Mn3Fe3Ga2 [P-4m2] (double counting: fixed, bands: r2scan, kelvin: 600) was studied in r²SCAN+DMFT at 600 K with a fixed double counting, where its magnetic-ion contribution to the states at the poorer edge of the DMFT gap (0 if there is no gap or a wide band sets it) equals 0.00 % and its DMFT lasting moment m averaged over the Mn sites equals 2.63 μ_B.

Fe₄GeP₃ [Pm, No. 6] (double counting: fixed, bands: pbesol, kelvin: 600) was studied in PBEsol+DMFT at 600 K with a fixed double counting, where its magnetic-ion contribution to the states at the poorer edge of the DMFT gap (0 if there is no gap or a wide band sets it) equals 0.00 %.

Within r²SCAN+DMFT at 600 K with a fixed double counting, TiMn₂C₂ (titanium manganese carbide) [P3̄m1, No. 164] (double counting: fixed, bands: r2scan, kelvin: 600) is found to have a magnetic-ion contribution to the states at the poorer edge of the DMFT gap (0 if there is no gap or a wide band sets it) of 0.00 %.

KNiCoSe₂ (potassium nickel cobalt selenide) [I4̄m2, No. 119] (double counting: fixed, bands: r2scan, kelvin: 600) was studied in r²SCAN+DMFT at 600 K with a fixed double counting, where its magnetic-ion contribution to the states at the poorer edge of the DMFT gap (0 if there is no gap or a wide band sets it) equals 0.00 %.

Fe₃GaGe₂ (iron gallium germanide) [P6/mmm, No. 191] was studied in r²SCAN+DMFT at 600 K with a fixed double counting, where its magnetic-ion contribution to the states at the poorer edge of the DMFT gap (0 if there is no gap or a wide band sets it) equals 0.00 %.

Within r²SCAN+DMFT at 600 K with a fixed double counting, Th5Fe4OsC5H5 [P42/m] (double counting: fixed, bands: r2scan, kelvin: 600) is found to have a magnetic-ion contribution to the states at the poorer edge of the DMFT gap (0 if there is no gap or a wide band sets it) of 0.00 %.